Computed values

Sm3NiSi2 (Pnma); r2SCAN meta-GGA; Sm 5d projected DOS at the Fermi level (states/eV per Sm atom): 0.49; Ni 3d projected DOS at the Fermi level (states/eV per Ni atom): 0.30; Si 3p projected DOS at the Fermi level (states/eV per Si atom): 0.20
SnSbSe3 (P21/m); r2SCAN+rVV10; Sn 5s projected DOS at the Fermi level (states/eV per Sn atom): 0.50; Sn 5p projected DOS at the Fermi level (states/eV per Sn atom): 0.067; Sb 5s projected DOS at the Fermi level (states/eV per Sb atom): 0.13; Sb 5p projected DOS at the Fermi level (states/eV per Sb atom): 0.13; Se 4p projected DOS at the Fermi level (states/eV per Se atom): 0.48